DFT results

At the SevenNet-l3i5 (machine-learned potential) level, ZrTiN [P4/nmm, tetragonal] shows a unit cell volume (Z = 2) of 86.48 Å³ and a volume per atom of 14.41 Å³.